Computed values

r2SCAN+U+rVV10 gives K2NaCrBr6 [P21/c] a magnetisation of 0.12 T.
r2SCAN+U gives EuNpO4 [R-3m] a magnetisation of 1.19 T and a spin polarisation at Fermi level of 100 %.
r2SCAN+U predicts that CaCu3Mn2Ru2O12 [C2/m] has a magnetisation of 0.29 T and a spin polarisation at Fermi level of 100 %.
r2SCAN+U gives Sr2CuF6 [Pba2] a magnetisation of 0.087 T.
r2SCAN+U gives K4CrO4 [P-1] a magnetisation of 0.14 T.
r2SCAN predicts that CaScPuO6 [P-31c] has a magnetisation of 0.093 T.
r2SCAN predicts that LiHgPu2O8 [Cmmm] has a magnetisation of 0.21 T.
r2SCAN predicts that BaCrNiAs2 [I-4m2] has a magnetisation of 0.22 T and a spin polarisation at Fermi level of 100 %.
r2SCAN gives marcasite-type cobalt ditelluride a magnetisation of 0.17 T and a spin polarisation at Fermi level of 100 %.
r2SCAN gives K2CuFe(CN)6 [C2/m] a magnetisation of 0.047 T.
r2SCAN gives YAm2O6 [Immm] a magnetisation of 0.92 T and a spin polarisation at Fermi level of 100 %.
r2SCAN+rVV10 predicts that Na2CeNpTe4 [P2/m] has a magnetisation of 0.22 T.
r2SCAN+rVV10 predicts that Cs2MgPu2S6 [C2/m] has a magnetisation of 0.28 T.
r2SCAN predicts that Pu(BH4)2 [R-3m] has a magnetisation of 0.76 T.
r2SCAN predicts that Fe2MnAl [I4/mmm] has a magnetisation of 0.00 T and a size of the spin polarisation at Fermi level of 0.00 %. Measurements on Fe2MnAl (L21) find a saturation moment per atom of 0.395 μB (spontaneous magnetisation at 4.2 or 5 K).
r2SCAN+U predicts that Sr3NiFe2O9 [P-3m1] has a magnetisation of 0.58 T and a spin polarisation at Fermi level of -37 %.
r2SCAN+U predicts that MnOF [C2] has a magnetisation of 1.44 T.
r2SCAN gives FeCo2Pt [I-4m2] a magnetisation of 1.67 T and a spin polarisation at Fermi level of -61 %.